Calculated properties

Within r²SCAN, C1 I2 N2 Sr2 (space group C2/m) is found to have a unit cell volume of 410.3 Å³ and a number of atoms in the cell of 14.